Simulation summary

We ran r²SCAN, against HSE06's band edges on a Fᵢ center in monoclinic Lu₂O₂(O₂) (C2/m, monoclinic) and found that its energy of the defect's acceptor level (E_VBM = 0) is 0.98 eV and its deepest defect transition level, from the nearer of the VBM and CBM is 0.98 eV.